Calculated properties

crystal; symmetry; case; functional; result
Pb4HgSe2Te3; R3m; -; PBEsol; lowest optical phonon at the zone centre (negative if imaginary) 25.23 cm⁻¹
TiZnAl2; P4/mmm; (111)-oriented surface, sites: 2; RPA, on RPBE's structures; adsorption energy of CO in the RPA -1.20 eV
Hf2O(PO4)2; Cmce; -; r2SCAN; "strongest infrared line 906 cm-1; strongest infrared line's intensity 2404 km/mol; total infrared intensity 14484 km/mol; highest polar longitudinal frequency 1302 cm-1"
TeOF2; P2_1; -; r2SCAN+rVV10; "nearest neighbours (Te–O) 1.92 Å; nearest neighbours (Te–F) 1.93 Å"